[DFT (r2SCAN)] Ta2Ni2Rh in P4/mbm: mean interband ε2 from 800 to 2500 nm = 35
[DFT (r2SCAN)] NTaW in P4/nmm: formation energy = -0.83 eV per atom
[r2SCAN+rVV10] boron monoselenide, freestanding sheet, 2L, parallel, top-layer Se over bottom-layer B: ionization potential = 5.62 eV
[DFT (PBEsol)] ramsdellite-type titanium dioxide, P = 20 GPa: lowest optical phonon at the zone centre (negative if imaginary) = 148.8 cm⁻¹
[DFT (r2SCAN)] Pt5Si in C2/m (remark: metallic, and in good metals electrons carry most of the heat): bulk over shear modulus = 3.93, longitudinal sound speed = 3.81 km/s, transverse sound speed = 1.66 km/s, mean sound speed = 1.88 km/s, Debye temperature = 226 K, minimum lattice thermal conductivity = 0.65 W/(m K)
[phonons at Γ and the response to a field (r2SCAN)] Na3SbO4 in P2/c: static permittivity, as AMSET was given it = 10.0, polar phonon's effective energy = 48 meV
[DFT (r2SCAN)] AgNiS4 in P2/c: colour CIELAB (L*) = 62, colour CIELAB (a*) = 4, colour CIELAB (b*) = 2, colour CIELAB (C*) = 5
[MVS] CdCoO2 in P4/mmm: net magnetic moment = 0.75 μB per atom